Calculated properties

Compound; Symmetry; Functional; Result
bcc K (100)/rock-salt KH (100); -; r2SCAN+rVV10; "shortest nearest-neighbor distance across the interface 3.11 Å; potential step due to the interface dipole 1.01 eV"
monoclinic Cl6 Ti1 Tl1 V1; C2/c, monoclinic; HSE06; "max. abs. magnetic moment per V atom (within atomic spheres) 2.49 μB; max. abs. magnetic moment per Ti atom (within atomic spheres) 0.84 μB"
monoclinic Ag1 In1 Se1 Te1; Cc, monoclinic; HSE06+SOC; "undoped electrical conductivity over relaxation time along the best-conducting direction at 600 K 0.0011 ×10¹⁸ per Ω m s; undoped electrical conductivity over relaxation time along the best-conducting direction at 900 K 0.030 ×10¹⁸ per Ω m s; undoped conductivity-to-relaxation-time ratio in the second most conductive principal direction at 600 K 0.00096 ×10¹⁸ per Ω m s; undoped conductivity-to-relaxation-time ratio in the second most conductive principal direction at 900 K 0.026 ×10¹⁸ per Ω m s; relaxation-time-normalized conductivity at 600 K (undoped, third-highest principal value) 0.00092 ×10¹⁸ per Ω m s; relaxation-time-normalized conductivity at 900 K (undoped, third-highest principal value) 0.025 ×10¹⁸ per Ω m s"
vacancy-ordered double perovskite Cs2PdBr6; Fm-3m, cubic; r2SCAN+SOC; "VB spin splitting 0.00 meV; VB spin-splitting coefficient α 0.00 eV Å; spin-splitting energy ΔE (CB) 0.00 meV; CB spin-splitting coefficient α 0.00 eV Å"